Calculated properties

At the HSE06@PBE level, LaYO3 (space group R-3c, rhombohedral) shows a computed smallest direct gap of 5.983 eV.
At the GW (G0W0@PBEsol) level, 2H-SnS2 shows a computed smallest direct gap of 2.438 eV. As measured, SnS2 (P-3m1) has a smallest direct gap of 2.88 eV (CdI2 type, single crystal, forbidden direct transitions, optical absorption).